formula, symmetry, method, remark, magnetic moment per formula unit [μB]
InSn7, "P-43m, cubic", r2SCAN meta-GGA, -, 0.00
BaSnSbH, R3m, HSE06 hybrid DFT, -, 0.00
Bi2CoNiO6, "C2/c, monoclinic", r2SCAN meta-GGA, another spin order may be lower, 3.0
NaVO3, "R3m, rhombohedral", r2SCAN+U, -, 0.00
TlCu3O2, "F-43m, cubic", r2SCAN+U, -, 0.00
Pr8Ni4O17, "C2, monoclinic", r2SCAN+U, 4f moments left out; the magnetic order is undecided, 6.00
NaYbP2S6, "P-1, triclinic", rVV10, -, 0.96
ZnMnPO5, "C2/c, monoclinic", PBE+U, other calculations of this phase find no net moment, 4.0